First-principles data

rutile (titania) / WC / unit-cell volume (Z = 2): 62.35 Å³
chalcopyrite AIS (space group I-42d, no. 122) / DFT-LDA / unit-cell volume (Z = 4): 372.8 Å³
MgSnO2 (space group P3m1, no. 156) / DFT (PBEsol) / unit-cell volume (4 atoms): 60.69 Å³ / volume per atom: 15.17 Å³
Co3Ga2Al2 (space group R-3m, no. 166) / PET-OMat-S (machine-learned potential) / unit-cell volume (hexagonal axes, 21 atoms): 274.8 Å³ / volume per atom: 13.09 Å³
HfTa2N4 (space group Cmcm, no. 63) / r2SCAN meta-GGA / unit-cell volume (Z = 4): 310.5 Å³
In2GaAlSb4 (space group I-4, no. 82) / DFT (PBEsol) / unit-cell volume: 504.9 Å³ / number of formula units Z: 2
HfSi3 (space group Pmma, no. 51) / r2SCAN meta-GGA / unit-cell volume: 1371 Å³ / number of atoms in the cell: 80 / volume per atom: 17.14 Å³
rock-salt hafnium mononitride / PET-OMat-S (machine-learned potential) / unit-cell volume: 93.20 Å³ / number of atoms in the cell: 8 / volume per atom: 11.65 Å³
C15 ScIr2 (space group Fd-3m, no. 227) / vdW-DF-cx / unit-cell volume: 394.8 Å³ / number of atoms in the cell: 24 / volume per atom: 16.45 Å³
Ba2Ni3 (space group P-3m1, no. 164) / r2SCAN meta-GGA / unit-cell volume (5 atoms): 139.1 Å³ / volume per atom: 27.83 Å³
V6WFe (space group P4/mmm, no. 123) / SevenNet-l3i5 (machine-learned potential) / unit-cell volume: 107.0 Å³ / number of atoms in the cell: 8
Ba3As6N8O6 (space group P-3, no. 147) / HSE06 hybrid DFT / unit-cell volume (23 atoms): 344.1 Å³
Y3Co2Sn3 (space group C2/m) / DFT (PBEsol) / unit-cell volume: 344.7 Å³ / number of formula units Z: 2 / volume per atom: 21.54 Å³
cobalt phosphoselenide (CoPSe) (space group Pbca, no. 61) / r2SCAN+rVV10 / unit-cell volume: 349.7 Å³ / number of atoms in the cell: 24
NiV9O15 (space group P-1, no. 2) / r2SCAN+U / unit-cell volume: 503.0 Å³ / number of formula units Z: 2
Lu2SnI2 (space group P-3m1) / r2SCAN+rVV10 / unit-cell volume (Z = 1): 166.9 Å³
orthorhombic europium trifluoride / PET-OMATPES (a learned potential that was trained on r2SCAN), at its own relaxed structure and not DFT's / unit-cell volume: 203.5 Å³ / number of formula units Z: 4
CdMgSe2 (space group P3m1) / PET-OMat-S+D3(BJ) (machine-learned potential) / unit-cell volume: 436.3 Å³ / number of formula units Z: 4 / volume per atom: 27.27 Å³
Sb8O11 (space group Imm2, no. 44) / r2SCAN meta-GGA / unit-cell volume (38 atoms): 717.4 Å³
Nb2MoWS8 (space group Pmm2, no. 25) / rVV10 / unit-cell volume (12 atoms): 232.1 Å³ / volume per atom: 19.34 Å³
Nb2Ge (space group P-62m, no. 189) / DFT (PBEsol) / unit-cell volume: 150.6 Å³ / number of atoms in the cell: 9 / volume per atom: 16.73 Å³
Al3GaSb2As2 (space group Fmm2, no. 42) / DFT (PBE) / unit-cell volume (32 atoms): 857.1 Å³
Hf2GaO (space group Cm, no. 8) / HSE06 hybrid DFT / unit-cell volume: 123.3 Å³ / number of atoms in the cell: 8
beta-molybdenum digermanide / PET-OMAD-S (machine-learned potential) / unit-cell volume: 88.81 Å³ / number of atoms in the cell: 6